Computed values

BaCuO2 in P4/mmm
functional: r2SCAN+U
theoretical smallest direct gap: 1.03 eV

aluminum telluride in Cc, monoclinic
functional: a thermal average over PBEsol's bands (fitted to HSE06's, with spin-orbit coupling)
hole transport effective mass m*σ from HSE06 bands: 0.682 m_e

AgVS2 in C2/m
functional: HSE06
theoretical smallest direct gap: 1.20 eV

amorphous 54In2O3–41.3SiO2–4.8Al2O3 (mol%)
functional: r2SCAN+rVV10
remark: a learned potential made the glass
average BEC of Al: 2.81 e
average BEC of In: 3.25 e
average BEC of O: -1.97 e
average BEC of Si: 3.22 e

B1 manganese(II) oxide, evaluated at temperature T = 300 K
functional: r2SCAN+U
median heat-carrier MFP: 60 nm
median speed of heat-carrying phonons: 3.5 km s⁻¹
median lifetime of heat-carrying phonons: 13 ps

half-Heusler PbAuDy, CB electrons
functional: r2SCAN + spin-orbit coupling
remark: The undoped crystal's own electrons and holes change the coefficient by 10 μV/K or more up to 10²⁰ per cm³ at 300 K, up to 10²⁰ at 600 K and up to 10²⁰ at 900 K, and the second set's often at heavier doping and lower temperature too. Those values hang on the overlap, and on giving electrons and holes the same relaxation time. r2SCAN can close a real gap. In the DFT code and without spin-orbit coupling, HSE06 gives these bands no gap
Seebeck coefficient α for a doping density of 1e+18/cm³ at 600 K: -51 uV/K
Seebeck coefficient α for a doping density of 1e+19/cm³ at 600 K: -55 uV/K
Seebeck coefficient α for a doping density of 1e+20/cm³ at 600 K: -85 uV/K
Seebeck coefficient α for a doping density of 1e+21/cm³ at 600 K: -75 uV/K

InGd3S6 in Pnnm, orthorhombic
functional: r2SCAN
density-of-states mass of conduction electrons: 0.82 m_e
effective density of states for electrons at T = 300 K: 1.9e+19 cm⁻³
energy difference from the first conduction band to the next with the same spin: 0.00 eV
effective hole mass: 1.7 m_e
hole density-of-states effective mass: 2.7 m_e
effective valence band density of states (300 K): 1.1e+20 cm⁻³

Rb2P2S6 in Immm, orthorhombic, holes
functional: r2SCAN + spin-orbit coupling
(PF/τ)_max (300 K): 14 ×10¹⁰ W/(m K² s)
(PF/τ)_max (600 K): 25 ×10¹⁰ W/(m K² s)
(PF/τ)_max (900 K): 34 ×10¹⁰ W/(m K² s)

C24H24N2O2 in P-1, triclinic
functional: r2SCAN+rVV10
Bader partial charge averaged over C sites: 0.13 e
Bader partial charge averaged over H sites: 0.08 e
Bader partial charge averaged over O sites: -1.26 e
Bader partial charge averaged over N sites: -1.31 e

ReRbF6 in R-3m, rhombohedral
functional: r2SCAN
me*: 9.00 m_e

AlSc2K3Se6 in C2/m, monoclinic
functional: r2SCAN+rVV10
energy above the convex hull: 64 meV per atom
E_coh per atom: 4.24 eV atom⁻¹
D_calc: 3.91 g/cm³

ScAuAl in P-62c, -0.8% biaxial strain in the (10-10) plane
functional: PET-OMat-S (machine-learned potential)
strain energy per atom: 1.119 meV per atom
⟨σ∥⟩ (tension positive): -1.253 GPa

Ti5GaAl4 in P4/mmm
functional: r2SCAN
λep: 0.38
relative contribution of the three lowest phonon branches to λ: 28 %
superconducting transition temperature: 0.25 K
anisotropic superconducting transition temperature: 0.90 K
Tc (McMillan): 0.29 K
Tc (Allen-Dynes): 0.30 K

BaZn3B2O6F2 in P-3, trigonal, (01-12) surface plane, ZnO2F termination above O
functional: r2SCAN
displacement of surface zinc atoms away from the middle of the slab: -0.23 Å
displacement of surface fluorine atoms away from the middle of the slab: -0.09 Å

Al7YN8 in Cm, monoclinic, Si_{Al} defect, Wyckoff site 4b, x = 0.25, y = 0.26, z = 0.51, growth conditions minimizing the defect formation energy
functional: r2SCAN with HSE06 band edges
remark: further charges may be stable
formation energy with the Fermi level at midgap: -0.44 eV

Al5Ir4Ta in P4/mmm, tetragonal, (110) surface plane, thickness t = 8.3 Å
functional: r2SCAN
near-Fermi-level density of states (DOS, window half-width ≈ 0.2 eV): 0.382 states/eV per atom